| formula | space group | theory | result |
|---|---|---|---|
| MgSr2TeO6 | P4/mmm | SevenNet-0 (machine-learned potential) | unit cell volume (Z = 1) 132.6 Å³ |
| HfNbSnO6 | Imm2 | r²SCAN | unit cell volume (Z = 2) 192.6 Å³ |
| Co3Pt2Ni3 | R3m, No. 160 | PET-OMat-S (machine-learned potential) | volume of the unit cell (hexagonal axes) 295.9 Å³; number of formula units Z 3 |
| RbAu3Se2 | P-3m1 | r²SCAN | conventional cell volume 178.2 Å³; number of atoms in the cell 6; volume per atom 29.70 Å³ |